Computed values

Compound	Symmetry	Case	Theory	Adhesion work on the Cu(001) surface (r2SCAN meta-GGA) [J m-2]	r2SCAN wetting ratio with Cu(001)
TaW3B2 (tantalum tungsten boride)	Fmm2, #42	partner: Cu(001)	r2SCAN	4.05	1.16